{"compound": "(010) YNi₄In surface", "space_group": "Cmmm, no. 65", "method": "r²SCAN", "remark": "on the Ni side of (010), next to Ni", "barrier to splitting adsorbed NH3 in r2SCAN [eV]": 0.88, "barrier to splitting gaseous NH3 in r2SCAN [eV]": 0.12, "energy of NH3's fragments side by side in r2SCAN [eV]": -1.01, "transition-state energy for splitting NH3 in r2SCAN [eV]": 0.12}